| Crystal | Symmetry | Method | Bulk elastic modulus [GPa] |
|---|---|---|---|
| Hf3Cu2AgS8 | R-3m | PET-OMat-S (machine-learned potential) | 75 |
| PdAu₅In₂ | Pmm2 | MACE-MPA-0 (machine-learned potential) | 109 |